{"formula": "PtSe2", "sg": "P-3m1", "xc": "optB86b-vdW", "remark": "the same as without the splitting, since it is a metal in optB86b-vdW", "highest zone-centre mode frequency (LO/TO splitting included) [1/cm]": 213}